Computed values

Crystal & Symmetry & System & Method & Result \\
\hline
CuGeTe & #31 & - & r²SCAN & crystallographic density Dx 6.893 g/cm^3; avg. NN distance rNN 2.557 Å; a 3.969 Å; b 5.031 Å; c 6.365 Å; mean Cu-site bond distance (CN = 6) 2.587 Å \\
LiPr2(CN2)2F3 & #15 & - & r²SCAN & static dielectric constant κ 11.9 \\
Pb4Al2O7 & #147 & - & r²SCAN & energy separation to the next band at the valence band maximum 0.87 eV \\
MnIn2F6 & P-1 & at 300 K & r2SCAN+U & lattice contribution to the thermal conductivity 1.8 W/(m K); phonon thermal conductivity of the isotopically pure crystal 1.8 W/(m K); κL at 100 nm grain size 1.6 W/(m K); lattice thermal diffusivity 0.67 mm²/s; isochoric volumetric heat capacity 2.67 MJ/(m³ K); anharmonic phonon line width in % of frequency (heat-capacity-weighted average) 7.6 \\
TiV3Mo4 & #123 & - & r²SCAN & shear modulus μ 37.4 GPa; tensile modulus 106 GPa; Poisson's coefficient ν 0.42; crystallographic density Dx 8.31 g/cm^3; hydrostatic bulk modulus 219 GPa; universal anisotropy index A^U 2.9 \\
SnGe2Se2S & #36 & - & HSE06 & theoretical direct gap Eg^dir 2.01 eV; theoretical Eg (with SOC) 1.64 eV; theoretical Eg^dir (with SOC) 1.98 eV \\
CdHg5Te6 & #156 & -1.6% [0001] uniaxial strain & PBEsol & wavenumber of the lowest-lying optical phonon at the Brillouin zone centre (negative if imaginary) 14.56 cm⁻¹ \\
Ge3Si2O(PO4)6 & #163 & - & r²SCAN & square root of the per-axis mean-square displacement (MSD) of Ge at 298 K 0.065 Å; square root of the per-axis mean-square displacement (MSD) of Si at 298 K 0.065 Å; square root of the per-axis mean-square displacement (MSD) of P at 298 K 0.066 Å; square root of the per-axis mean-square displacement (MSD) of O at 298 K 0.098 Å \\